Zr (0001) (P6_3/mmc) on top of V2MoO8 (010) (Cmm2) by r2SCAN+rVV10 (remark: this method failed a lab check: work of separation) → work of separation W_sep 4.84 J/m^2
trigonal Ge2Sb2Se5 in P-3m1, No. 164 by r2SCAN+rVV10 (remark: has imaginary modes) → maximum imaginary frequency in the phonon spectrum (given as negative) -60 cm^-1, phonon cutoff frequency 210 cm^-1